Calculations on Mn3V2 [I4/mmm] with PET-OMat-S (machine-learned potential) yield a unit cell volume of 117.1 Å³ and a number of formula units Z of 2.

With r2SCAN meta-GGA, we obtain for RuNb3 [Fm-3m] a unit cell volume of 266.1 Å³ and a number of atoms in the cell of 16.

With r2SCAN meta-GGA, we obtain for PtNi2Si6 [C2/c] a unit cell volume (36 atoms) of 505.4 Å³ and a volume per atom of 14.04 Å³.

With DFT-LDA, we obtain for IrTa [Pm-3m] a unit cell volume of 31.49 Å³ and a number of formula units Z of 1.

With r2SCAN meta-GGA, we obtain for SnIn2Sr3Ge [Imm2] a unit cell volume (Z = 2) of 454.4 Å³.

With GGA-PBE, we obtain for InGaPAs [Pmm2] a unit cell volume of 100.4 Å³, a number of formula units Z of 1 and a volume per atom of 25.11 Å³.

With EAM (force field), we obtain for FeCo5 [P2/m] a unit cell volume (Z = 1) of 67.22 Å³.

With r2SCAN+rVV10, we obtain for KNaS2H2 [C2/m] a unit cell volume of 228.5 Å³, a number of formula units Z of 2 and a volume per atom of 19.04 Å³.

With r2SCAN+U, we obtain for V4Rb3CsF12 [P63/mmc] a unit cell volume of 612.4 Å³, a number of atoms in the cell of 40 and a volume per atom of 15.31 Å³.

With GGA-PBEsol, we obtain for CO2 (carbon dioxide) [Fm-3m] a unit cell volume (12 atoms) of 86.67 Å³.

With GGA-PBEsol, we obtain for ordered AlAs0.5Sb0.5 [R3m] a unit cell volume (hexagonal axes) of 315.0 Å³ and a number of atoms in the cell of 12.

With PET-OMat-S (machine-learned potential), we obtain for ordered Ge0.5Si0.5O2 [P21] a unit cell volume (12 atoms) of 185.5 Å³.

Calculations on WLuO4 [C2/c] with PET-OMat-S (machine-learned potential) yield a unit cell volume of 289.8 Å³ and a number of formula units Z of 4.

With r2SCAN+rVV10, we obtain for InZnAuHf [F-43m] a unit cell volume of 293.6 Å³ and a number of atoms in the cell of 16.

With PBE+D3(BJ), we obtain for matlockite-type bismuth oxyiodide a unit cell volume of 146.0 Å³ and a number of atoms in the cell of 6.

Calculations on MgRbP [P63/mmc] with GGA-PBE yield a unit cell volume (6 atoms) of 183.0 Å³ and a volume per atom of 30.50 Å³.

With HSE06 hybrid DFT, we obtain for wurtzite-stannite copper zinc silicon selenide a unit cell volume of 344.5 Å³ and a number of atoms in the cell of 16.

Calculations on ordered GaSe0.5S0.5 [Cm] with r2SCAN+D3(BJ) yield a unit cell volume (8 atoms) of 185.9 Å³.

Calculations on CuPt-ordered Ga0.5Al0.5As with RPBE+D3 yield a unit cell volume (hexagonal axes) of 279.3 Å³ and a number of atoms in the cell of 12.

With r2SCAN meta-GGA, we obtain for Fe4Cu2S7 [C2] a unit cell volume (26 atoms) of 497.9 Å³.

Calculations on C9H3Cl2NO2S [C2/c] with rVV10 yield a unit cell volume of 1836 Å³ and a number of formula units Z of 8.

Calculations on TaV5C4 [P4/m] with GGA-PBEsol yield a unit cell volume (Z = 1) of 95.98 Å³ and a volume per atom of 9.598 Å³.

Calculations on CoAuAg2 [R3m] with MACE-MPA-0 (machine-learned potential) yield a unit cell volume (hexagonal axes) of 196.9 Å³ and a number of atoms in the cell of 12.

Calculations on LiS [P63/mmc] with PET-OMat-S (machine-learned potential) yield a unit cell volume (8 atoms) of 131.1 Å³.